Computed values

crystal  space group  theory  result
Al$_2$SeS  R3m, rhombohedral  PET-OMat-S+D3(BJ) (machine-learned potential)  volume of the unit cell (hexagonal axes, 12 atoms) 274.5 Å³
YAl$_2$InO$_6$  R-3, rhombohedral  DFT (PBEsol)  unit cell volume (hexagonal axes) 363.6 Å³; number of atoms in the cell 30
Li$_4$CaHgSn$_2$  R-3m, rhombohedral  r2SCAN+D3(BJ)  unit-cell volume (hexagonal axes) 478.5 Å³; number of atoms in the cell 24
C$_{16}$H$_{14}$N$_4$O$_6$  C2/c, monoclinic  r2SCAN+rVV10  volume of the conventional unit cell 1426 Å³; number of formula units Z 4
AlB7N4P4  Pmm2  PET-MAD-S 1.6+D3(BJ) (machine-learned potential)  conventional cell volume 198.6 Å³; number of atoms in the cell 16
Sc$_2$Nb$_2$CN$_3$  R-3m, rhombohedral  PET-MAD-S 1.6 (machine-learned potential)  volume of the conventional unit cell (hexagonal axes, 24 atoms) 271.7 Å³
Ga$_6$As$_3$Sb$_2$Bi  C2/m, monoclinic  DFT (PBEsol)  unit cell volume (24 atoms) 511.2 Å³
Zr$_3$Mo  Immm, orthorhombic  DFT (r2SCAN)  cell volume V 168.6 Å³; number of formula units Z 2; volume per atom 21.08 Å³
Zr4PtZn  C2/m  SevenNet-0 (machine-learned potential)  conventional cell volume (12 atoms) 244.9 Å³
cubic antiperovskite Sr$_3$GeO  Pm-3m, cubic  hybrid DFT (HSE06)  unit-cell volume 128.6 Å³; number of atoms in the cell 5; volume per atom 25.71 Å³
WMoS$_4$  Pmma, orthorhombic  rev-vdW-DF2  cell volume V 217.3 Å³; number of formula units Z 2
Ba2ScO3F  P4/nmm  r2SCAN+SOC  cell volume (Z = 2) 234.3 Å³